Calculated properties

r²SCAN gives tetragonal Al6 Cu1 La1 (#123) a volume of the unit cell of 153.7 Å³, a number of atoms in the cell of 8 and a volume per atom of 19.21 Å³. WC gives tetragonal Al1 B1 N2 (#115) a unit cell volume of 32.31 Å³ and a number of atoms in the cell of 4. HSE predicts that rhombohedral Cr9 Mo2 W2 (#160) has a volume of the conventional unit cell (hexagonal axes) of 493.7 Å³, a number of atoms in the cell of 39 and a volume per atom of 12.66 Å³. r2SCAN+U predicts that rhombohedral Cu1 O3 Ta1 (#148) has a volume of the unit cell (hexagonal axes) of 352.2 Å³ and a number of formula units Z of 6. GGA-PBEsol gives tetragonal Al2 Mn1 Re1 Sn2 (#115) a unit cell volume of 107.3 Å³ and a number of atoms in the cell of 6. optB86b-vdW gives SrHSeBr (C2/m) a conventional cell volume of 466.1 Å³, a number of atoms in the cell of 16 and a volume per atom of 29.13 Å³. HSE predicts that triclinic Ge1 S8 Sn3 (#1) has a unit cell volume of 349.6 Å³ and a number of formula units Z of 1. GGA-PBEsol predicts that tetragonal In1 Ni2 Np2 (#127) (remark: not the ground state) has a cell volume (Z = 2) of 183.8 Å³. r2SCAN+D3(BJ) gives monoclinic Hf2 S1 Se5 Sn1 (#8) a unit cell volume (18 atoms) of 456.8 Å³. DFT-LDA predicts that rhombohedral Cl6 Cr1 K3 Na1 (#166) has a unit cell volume (hexagonal axes, Z = 3) of 866.5 Å³. GGA-PBEsol gives PNO (P-4) a conventional cell volume (12 atoms) of 151.9 Å³. PET-MAD-S 1.6 (machine-learned potential) predicts that monoclinic Cs1 Fr1 H2 O2 (#8) has a unit-cell volume of 231.9 Å³ and a number of formula units Z of 2.